Calculated properties

DFT-r2SCAN gives In4Mo (space group Im-3m) a volume-normalized absorption cross section of a small nanosphere in water (400–700 nm) of 9.5 μm²/μm³ and a volume-normalized absorption cross section of a small nanosphere in water (700–1350 nm) of 3.0 μm²/μm³.
DFT-r2SCAN gives CaCuSi2 (space group P21/m) a volume-normalized absorption cross section of a small nanosphere in water (400–700 nm) of 12 μm²/μm³ and a volume-normalized absorption cross section of a small nanosphere in water (700–1350 nm) of 6.8 μm²/μm³.
DFT-r2SCAN gives GaIn4Sn2 (space group R-3m) a volume-normalized absorption cross section of a small nanosphere in water (400–700 nm) of 7.7 μm²/μm³ and a volume-normalized absorption cross section of a small nanosphere in water (700–1350 nm) of 1.9 μm²/μm³.
DFT-r2SCAN gives MoTa2V (space group Fm-3m) a volume-normalized absorption cross section of a small nanosphere in water (400–700 nm) of 12 μm²/μm³ and a volume-normalized absorption cross section of a small nanosphere in water (700–1350 nm) of 4.6 μm²/μm³.